First-principles data

Task: estimate the r2SCAN result for La2Pd3Ga4Sn (P-4m2).
Answer: heat of formation -0.81 eV per atom

Q: What does PET-OMat-S (machine-learned potential) give for A15 V3Au?
A: The heat of formation is -0.06 eV per atom.

Q: What does HSE06 give for LiBaPuS3 (Cmcm)?
A: The theoretical smallest direct band-gap energy Eg,dir is 2.00 eV.

Q: What does r2SCAN give for a dilute Ga solute in eta2-CuAl (C2/m) (remark: it replaces Al; with a chemical potential of -0.26 eV for the replaced atom)?
A: The dissolution energy from the elemental solute is 0.01 eV.

Q: What does r2SCAN give for LiPt (P-6m2)?
A: The theoretical band gap including spin-orbit coupling is 0.00 eV.

Q: What does optB86b-vdW give for the (10-10) surface of IrCu3 (P63/mmc) (13.4 Å film)?
A: The average DOS within approximately ±0.2 eV of the Fermi level is 1.015 states/eV per atom.

Task: estimate the r2SCAN result for beta-tungsten monoboride (Cmcm).
Answer: ωp 7.45 eV, √⟨v_F²⟩ 7.62 ×10⁵ m/s, bulk resistivity × electron mean free path 7.22 ×10⁻¹⁶ Ω m², minimum unscreened plasma frequency 6.55 eV, Drude plasma energy (maximum over directions) 8.28 eV and ρλ product along the best axis 5.68 ×10⁻¹⁶ Ω m²

Task: estimate the r2SCAN result for Ni3Pd13 (Amm2).
Answer: avg. Bader vol. (Ni) 11.2 Å3 and avg. Bader vol. (Pd) 15.1 Å3

Task: estimate the r2SCAN+rVV10 result for SrTe2 (I4/mcm).
Answer: heat of formation -1.35 eV per atom

Task: estimate the r2SCAN+D4 result for a sheet of AgBrCl (P21/m) (2 layers).
Answer: energy of cleavage 0.21 J/m^2

Task: estimate the GW (G₀W₀@r2SCAN) result for C8H4N2 (P21/c) (pressure: 3 GPa).
Answer: theoretical minimum direct energy gap 5.103 eV

Task: estimate the r2SCAN result for Fe2CrSi (Fm-3m).
Answer: average QTAIM charge of Fe -0.41 e, average QTAIM charge of Cr 0.80 e and average QTAIM charge of Si 0.01 e